| Formula | Theory | Electric field gradient Vzz at Gd [×10²¹ V/m²] | (Vxx − Vyy)/Vzz at the Gd site | Gd quadrupolar coupling magnitude [MHz] | max. NQR freq. (Gd) [MHz] |
|---|---|---|---|---|---|
| cubic Cu5Gd | r2SCAN | -0.16 | 0.00 | 4.91 | 2.45 |